Simulation summary

Task: estimate the r2SCAN meta-GGA result for orthorhombic MgPd4Ag (Cmmm).
Answer: reflectance (450 nm) 54 %, reflectance (550 nm) 59 %, reflectance (633 nm) 62 % and reflectance (650 nm) 63 %

Task: estimate the r2SCAN meta-GGA result for tetragonal Mg2Rh4In2B (I4/mmm).
Answer: reflectance (450 nm) 43 %, reflectance (550 nm) 48 %, reflectance (633 nm) 51 % and reflectance (650 nm) 53 %

Q: What does r2SCAN meta-GGA give for hexagonal TmNiAl (P-62m)?
A: The reflectance (450 nm) is 53 %, the reflectance (550 nm) is 54 %, the reflectance (633 nm) is 49 % and the reflectance (650 nm) is 48 %.

Task: estimate the r2SCAN meta-GGA result for rhombohedral LaMgPd4Zn2 (R-3m).
Answer: reflectance (450 nm) 47 %, reflectance (550 nm) 58 %, reflectance (633 nm) 68 % and reflectance (650 nm) 69 %

Q: What does r2SCAN meta-GGA give for trigonal SrPtAsO6 (P312)?
A: The reflectance (450 nm) is 13 %, the reflectance (550 nm) is 10 %, the reflectance (633 nm) is 10 % and the reflectance (650 nm) is 11 %.

Task: estimate the r2SCAN meta-GGA result for orthorhombic Ba3Mg8Zn3 (Immm).
Answer: reflectance (450 nm) 62 %, reflectance (550 nm) 64 %, reflectance (633 nm) 68 % and reflectance (650 nm) 68 %

Q: What does r2SCAN meta-GGA give for tetragonal BaCa2Mg (I4/mmm)?
A: The reflectance (450 nm) is 52 %, the reflectance (550 nm) is 45 %, the reflectance (633 nm) is 66 % and the reflectance (650 nm) is 68 %.

Q: What does r2SCAN meta-GGA give for orthorhombic Au8In2Ga (Immm)?
A: The reflectance (450 nm) is 65 %, the reflectance (550 nm) is 68 %, the reflectance (633 nm) is 70 % and the reflectance (650 nm) is 70 %.

Task: estimate the r2SCAN meta-GGA result for orthorhombic LiAg3Cl6 (Cmmm).
Answer: reflectance (450 nm) 11 %, reflectance (550 nm) 12 %, reflectance (633 nm) 20 % and reflectance (650 nm) 20 %

Task: estimate the r2SCAN meta-GGA result for tetragonal ScRh4In3 (I4/mmm).
Answer: reflectance (450 nm) 45 %, reflectance (550 nm) 48 %, reflectance (633 nm) 48 % and reflectance (650 nm) 47 %

Q: What does r2SCAN meta-GGA give for orthorhombic Sr3Pd2Ag3 (Cmcm)?
A: The reflectance (450 nm) is 46 %, the reflectance (550 nm) is 52 %, the reflectance (633 nm) is 55 % and the reflectance (650 nm) is 55 %.

Q: What does r²SCAN+rVV10 give for tetragonal Sn5SbTe4 (I4/mmm)?
A: The reflectance (450 nm) is 74 %, the reflectance (550 nm) is 72 %, the reflectance (633 nm) is 78 % and the reflectance (650 nm) is 78 %.

Q: What does r2SCAN meta-GGA give for tetragonal ordered W0.1Mo0.9 (P4/mmm)?
A: The reflectance (450 nm) is 60 %, the reflectance (550 nm) is 59 %, the reflectance (633 nm) is 59 % and the reflectance (650 nm) is 59 %.

Task: estimate the r2SCAN meta-GGA result for hexagonal TaRuGa (P-62m).
Answer: reflectance (450 nm) 54 %, reflectance (550 nm) 59 %, reflectance (633 nm) 56 % and reflectance (650 nm) 56 %

Task: estimate the r2SCAN meta-GGA result for LaRhGe (P21/c).
Answer: reflectance (450 nm) 46 %, reflectance (550 nm) 51 %, reflectance (633 nm) 55 % and reflectance (650 nm) 56 %

Task: estimate the r2SCAN meta-GGA result for Sc4BBr3Cl2 (C2/m).
Answer: reflectance (450 nm) 16 %, reflectance (550 nm) 24 %, reflectance (633 nm) 30 % and reflectance (650 nm) 30 %

Q: What does r²SCAN+rVV10 give for orthorhombic AgSc2InTe4 (Cmcm)?
A: The reflectance (450 nm) is 44 %, the reflectance (550 nm) is 45 %, the reflectance (633 nm) is 47 % and the reflectance (650 nm) is 46 %.

Q: What does r2SCAN meta-GGA give for rhombohedral La2Ir3Si (R-3m)?
A: The reflectance (450 nm) is 53 %, the reflectance (550 nm) is 53 %, the reflectance (633 nm) is 57 % and the reflectance (650 nm) is 58 %.

Q: What does r2SCAN meta-GGA give for tetragonal Sr2CuZn4Ge3 (P-4m2)?
A: The reflectance (450 nm) is 51 %, the reflectance (550 nm) is 51 %, the reflectance (633 nm) is 47 % and the reflectance (650 nm) is 47 %.

Q: What does r2SCAN meta-GGA give for tetragonal ScNbRu2 (P4/mmm)?
A: The reflectance (450 nm) is 54 %, the reflectance (550 nm) is 58 %, the reflectance (633 nm) is 57 % and the reflectance (650 nm) is 56 %.

Task: estimate the r²SCAN+rVV10 result for Sr2Pd4InBi3 (P-4m2).
Answer: reflectance (450 nm) 28 %, reflectance (550 nm) 52 %, reflectance (633 nm) 63 % and reflectance (650 nm) 65 %

Task: estimate the r2SCAN meta-GGA result for Pd4Ag3Zn2 (C2/m).
Answer: reflectance (450 nm) 50 %, reflectance (550 nm) 58 %, reflectance (633 nm) 59 % and reflectance (650 nm) 60 %

Task: estimate the r²SCAN+rVV10 result for monoclinic Sr6IrZn (C2/m).
Answer: reflectance (450 nm) 52 %, reflectance (550 nm) 56 %, reflectance (633 nm) 60 % and reflectance (650 nm) 61 %

Q: What does r2SCAN meta-GGA give for hexagonal ThMgZn4 (P6/mmm)?
A: The reflectance (450 nm) is 60 %, the reflectance (550 nm) is 61 %, the reflectance (633 nm) is 60 % and the reflectance (650 nm) is 60 %.